Within EAM (force field), MoPt5 (space group P-62m) is found to have an elastic constant C44 of 31.91 GPa, a polycrystalline Poisson's ratio ν (Hill average) of 0.404, a longitudinal sound speed in the polycrystalline material of 3.986 km/s, a transverse elastic wave velocity in the polycrystal of 1.603 km/s and a θD from the mean sound velocity of 217.4 K.

Within PET-OMAD-S (machine-learned potential), MoN4W (space group #187) (1 + 1 superlattice) is found to have an elastic constant C44 of 209.8 GPa, a polycrystalline Poisson's ratio ν (Hill average) of 0.258, a longitudinal sound speed in the polycrystalline material of 7.804 km/s, a transverse elastic wave velocity in the polycrystal of 4.459 km/s and a θD from the mean sound velocity of 699.9 K.

Fe2Ni2Tl (space group #166) was studied in SevenNet-0 (machine-learned potential), where its elastic constant C44 equals 45.37 GPa, its polycrystalline Poisson's ratio ν (Hill average) equals 0.377, its longitudinal sound speed in the polycrystalline material equals 3.700 km/s, its transverse elastic wave velocity in the polycrystal equals 1.647 km/s and its θD from the mean sound velocity equals 230.2 K.

GeIr2SiSr (space group #107) was studied in MACE-MPA-0 (machine-learned potential), where its elastic constant C44 equals 58.05 GPa, its polycrystalline Poisson's ratio ν (Hill average) equals 0.216, its longitudinal sound speed in the polycrystalline material equals 4.059 km/s, its transverse elastic wave velocity in the polycrystal equals 2.443 km/s and its θD from the mean sound velocity equals 301.4 K.

Within SevenNet-0 (machine-learned potential), LaSnO (space group P4/nmm) is found to have an elastic constant C44 of 4.77 GPa and a polycrystalline Poisson's ratio ν (Hill average) of 0.386.

Within PET-OMat-S (machine-learned potential), Ni2CuIn2 (space group P3m1) is found to have an elastic constant C44 of 26.05 GPa, a polycrystalline Poisson's ratio ν (Hill average) of 0.368, a longitudinal sound speed in the polycrystalline material of 4.138 km/s, a transverse elastic wave velocity in the polycrystal of 1.893 km/s and a θD from the mean sound velocity of 250.2 K.

When C (diamond, Fd-3m) is measured, the Poisson's ratio is 0.069 (polycrystal, CVD), the longitudinal speed of sound is 18000 m/s, the transverse speed of sound is 12300 m/s, or 12.3 km/s and the Debye temperature is 1860 K (approximate). Within DFT (PBEsol), lonsdaleite (C) (space group P63/mmc) is found to have an elastic constant C44 of 461.8 GPa, a frequency of the highest optical mode at Γ in the computed cell of 1311 1/cm, a polycrystalline Poisson's ratio ν (Hill average) of 0.077, a longitudinal sound speed in the polycrystalline material of 18.12 km/s, a transverse elastic wave velocity in the polycrystal of 12.27 km/s and a θD from the mean sound velocity of 2239 K.

Within DFT (PBEsol), GaNiPdTi (space group #216) is found to have an elastic constant C44 of 73.19 GPa and a polycrystalline Poisson's ratio ν (Hill average) of 0.420.

Within hybrid DFT (HSE06), La2N (space group #164) is found to have an elastic constant C44 of 0.28 GPa.

Within DFT (PBEsol), K2AuBr4 (space group P4/mmm) is found to have an elastic constant C44 of 5.94 GPa, a polycrystalline Poisson's ratio ν (Hill average) of 0.276, a longitudinal sound speed in the polycrystalline material of 2.250 km/s, a transverse elastic wave velocity in the polycrystal of 1.252 km/s and a θD from the mean sound velocity of 129.2 K.

Within SevenNet-0 (machine-learned potential), HfN2V (space group #141) (remark: not the ground state) is found to have an elastic constant C44 of 38.71 GPa, a polycrystalline Poisson's ratio ν (Hill average) of 0.405, a longitudinal sound speed in the polycrystalline material of 5.882 km/s, a transverse elastic wave velocity in the polycrystal of 2.346 km/s and a θD from the mean sound velocity of 361.3 K.

Within SevenNet-0 (machine-learned potential), AlAs6In5 (space group #146) is found to have an elastic constant C44 of 18.50 GPa, a polycrystalline Poisson's ratio ν (Hill average) of 0.314, a Vickers hardness predicted by an empirical model of 2.960 GPa, a longitudinal sound speed in the polycrystalline material of 3.763 km/s, a transverse elastic wave velocity in the polycrystal of 1.961 km/s and a θD from the mean sound velocity of 213.8 K.

Cd3MgS3Te (space group P3m1) was studied in PET-OMAD-S (machine-learned potential), where its elastic constant C44 equals 14.07 GPa, its polycrystalline Poisson's ratio ν (Hill average) equals 0.369, its longitudinal sound speed in the polycrystalline material equals 3.948 km/s, its transverse elastic wave velocity in the polycrystal equals 1.798 km/s and its θD from the mean sound velocity equals 202.8 K.

Within HISS, AlMgScY (space group #216) is found to have an elastic constant C44 of 76.73 GPa, a polycrystalline Poisson's ratio ν (Hill average) of 0.205, a longitudinal sound speed in the polycrystalline material of 6.097 km/s, a transverse elastic wave velocity in the polycrystal of 3.713 km/s and a θD from the mean sound velocity of 431.1 K.

HgSeSn (space group #156) was studied in DFT-LDA, where its elastic constant C44 equals 23.21 GPa, its polycrystalline Poisson's ratio ν (Hill average) equals 0.317, its longitudinal sound speed in the polycrystalline material equals 2.663 km/s, its transverse elastic wave velocity in the polycrystal equals 1.378 km/s and its θD from the mean sound velocity equals 156.8 K.

Within PET-OMat-S (machine-learned potential), Mg2CoCuO6 (space group R3) is found to have an elastic constant C44 of 63.01 GPa, a polycrystalline Poisson's ratio ν (Hill average) of 0.324, a longitudinal sound speed in the polycrystalline material of 7.149 km/s, a transverse elastic wave velocity in the polycrystal of 3.650 km/s and a θD from the mean sound velocity of 569.2 K.

As2CuSe2Tl3 (space group #115) was studied in DFT (PBEsol), where its elastic constant C44 equals 25.00 GPa, its polycrystalline Poisson's ratio ν (Hill average) equals 0.339, its longitudinal sound speed in the polycrystalline material equals 3.183 km/s, its transverse elastic wave velocity in the polycrystal equals 1.572 km/s and its θD from the mean sound velocity equals 173.7 K.

Br6CdCrIn (space group #149) was studied in SevenNet-l3i5 (machine-learned potential), where its elastic constant C44 equals 7.31 GPa, its polycrystalline Poisson's ratio ν (Hill average) equals 0.294, its longitudinal sound speed in the polycrystalline material equals 2.427 km/s, its transverse elastic wave velocity in the polycrystal equals 1.310 km/s and its θD from the mean sound velocity equals 135.8 K.

Within MACE-MPA-0+D3(BJ) (machine-learned potential), Sn2PtS3Se3 (space group P3m1) is found to have an elastic constant C44 of 10.53 GPa and a polycrystalline Poisson's ratio ν (Hill average) of 0.281.

Within hybrid DFT (HSE06), NbOsP (space group #216) is found to have an elastic constant C44 of 105.4 GPa, a polycrystalline Poisson's ratio ν (Hill average) of 0.336, a longitudinal sound speed in the polycrystalline material of 5.845 km/s, a transverse elastic wave velocity in the polycrystal of 2.908 km/s and a θD from the mean sound velocity of 380.7 K.

Ga2Pt5Sc (space group #139) was studied in PET-OMAD-S (machine-learned potential), where its elastic constant C44 equals 83.12 GPa, its polycrystalline Poisson's ratio ν (Hill average) equals 0.346, its longitudinal sound speed in the polycrystalline material equals 4.195 km/s, its transverse elastic wave velocity in the polycrystal equals 2.035 km/s and its θD from the mean sound velocity equals 276.1 K.

Experiment gives ZnGeAs2 (I-42d) a transverse speed of sound of 2.73 km/s and a Debye temperature of 263 K (from elastic constants). chalcopyrite ZnGeAs2 (space group I-42d) was studied in DFT (PBEsol), where its elastic constant C44 equals 52.07 GPa, its polycrystalline Poisson's ratio ν (Hill average) equals 0.256, its longitudinal sound speed in the polycrystalline material equals 4.779 km/s, its transverse elastic wave velocity in the polycrystal equals 2.739 km/s and its θD from the mean sound velocity equals 321.1 K.

Within PET-OMat-S (machine-learned potential), Hf5O3Zr (space group #157) is found to have an elastic constant C44 of 86.35 GPa, a polycrystalline Poisson's ratio ν (Hill average) of 0.284, a longitudinal sound speed in the polycrystalline material of 4.590 km/s, a transverse elastic wave velocity in the polycrystal of 2.522 km/s and a θD from the mean sound velocity of 335.2 K.

Within optB86b-vdW, Re3Si (space group #225) is found to have an elastic constant C44 of 42.43 GPa, a polycrystalline Poisson's ratio ν (Hill average) of 0.436, a longitudinal sound speed in the polycrystalline material of 4.706 km/s, a transverse elastic wave velocity in the polycrystal of 1.583 km/s and a θD from the mean sound velocity of 221.3 K.

AuBaZn2 (space group #166) was studied in MACE-MPA-0 (machine-learned potential), where its elastic constant C44 equals 12.59 GPa, its polycrystalline Poisson's ratio ν (Hill average) equals 0.320, its longitudinal sound speed in the polycrystalline material equals 2.863 km/s, its transverse elastic wave velocity in the polycrystal equals 1.473 km/s and its θD from the mean sound velocity equals 165.9 K.

Hf4RuW (space group #123) was studied in MACE-MPA-0 (machine-learned potential), where its elastic constant C44 equals 37.67 GPa, its frequency of the highest optical mode at Γ in the computed cell equals 132.5 1/cm, its polycrystalline Poisson's ratio ν (Hill average) equals 0.361, its longitudinal sound speed in the polycrystalline material equals 3.672 km/s, its transverse elastic wave velocity in the polycrystal equals 1.712 km/s and its θD from the mean sound velocity equals 213.8 K.

Within PET-OMat-S (machine-learned potential), AsRbZn (space group #187) is found to have an elastic constant C44 of 9.91 GPa, a polycrystalline Poisson's ratio ν (Hill average) of 0.230, a longitudinal sound speed in the polycrystalline material of 3.542 km/s, a transverse elastic wave velocity in the polycrystal of 2.098 km/s and a θD from the mean sound velocity of 223.7 K.

B2Ga3P3Sb2 (space group #160) was studied in MACE-MPA-0 (machine-learned potential), where its elastic constant C44 equals 28.73 GPa, its polycrystalline Poisson's ratio ν (Hill average) equals 0.329 and its Vickers hardness predicted by an empirical model equals 4.567 GPa.

Within hybrid DFT (HSE06), Sr2Zn (space group #139) is found to have an elastic constant C44 of 11.17 GPa, a polycrystalline Poisson's ratio ν (Hill average) of 0.203, a longitudinal sound speed in the polycrystalline material of 3.156 km/s, a transverse elastic wave velocity in the polycrystal of 1.928 km/s and a θD from the mean sound velocity of 187.2 K.

Within PET-OMat-S (machine-learned potential), Au2Ca4Ge (space group #166) is found to have an elastic constant C44 of 22.81 GPa, a polycrystalline Poisson's ratio ν (Hill average) of 0.274, a longitudinal sound speed in the polycrystalline material of 3.488 km/s, a transverse elastic wave velocity in the polycrystal of 1.947 km/s and a θD from the mean sound velocity of 214.4 K.

Within DFT (PBEsol), Cd2HgSSe2 (space group #156) is found to have an elastic constant C44 of 13.34 GPa, a polycrystalline Poisson's ratio ν (Hill average) of 0.370, a longitudinal sound speed in the polycrystalline material of 3.462 km/s, a transverse elastic wave velocity in the polycrystal of 1.573 km/s and a θD from the mean sound velocity of 175.5 K.

F6NaRbRh (space group #149) was studied in SevenNet-0 (machine-learned potential), where its elastic constant C44 equals 8.82 GPa, its polycrystalline Poisson's ratio ν (Hill average) equals 0.323, its longitudinal sound speed in the polycrystalline material equals 3.099 km/s, its transverse elastic wave velocity in the polycrystal equals 1.583 km/s and its θD from the mean sound velocity equals 197.9 K.